First-principles data

Calculations on Sr15AgCu8O24 in C2 with r2SCAN+U yield a net moment m per formula unit of 0.00 μB.
With r²SCAN, we obtain for cubic CdMn₄Se₈ (cadmium manganese selenide) in F-43m a net moment m per formula unit of 14.00 μB.
With GGA-PBEsol, we obtain for CaNi2Al3 in P6/mmm a net moment m per formula unit of 0.00 μB.
With r2SCAN+U, we obtain for rhombohedral Mn₂FeNbO₆ (manganese iron niobium oxide) in R3 a net moment m per formula unit of 0.00 μB.
Calculations on tetragonal Sc₅ZrIn₄ intermetallic in P4/mmm with r²SCAN yield a net moment m per formula unit of 0.37 μB.
With r2SCAN+rVV10, we obtain for Sr4GaSi3 in Pmm2 a net moment m per formula unit of 0.00 μB.
With r²SCAN, we obtain for cubic Ti₂O₃ (titanium oxide) in Ia-3 a net moment m per formula unit of 1.99 μB.
Calculations on monoclinic MnZnBi intermetallic in P2₁/m with r²SCAN (remark: the magnetic order is undecided) yield a net moment m per formula unit of 0.00 μB.